Calculated properties

thenardite-type Ag₂SO₄ was studied in r²SCAN+rVV10, where its ρ equals 5.53 g/cm³, its formation energy ΔEcp relative to the most competing phases equals -33 meV atom⁻¹ and its cohesive energy of the solid equals 3.99 eV/atom. Experiment gives Ag2SO4 (Fddd) a density of 5.45 g/cm³ (orthorhombic).